Simulation summary

## VZnO3 [P-1, no. 2]
r²SCAN+U results
site moments (V): 0.78 μB